Task: estimate the PET-OMAD-S (machine-learned potential) result for BeZn2S3 (Imm2) (at 9 GPa).
Answer: volume 15.9 Å3/atom

Q: What does r²SCAN+U+rVV10 give for the thallium copper manganese bromide Tl₂Cu₂MnBr₆ (C2/m)?
A: The volume is 27.9 Å3/atom.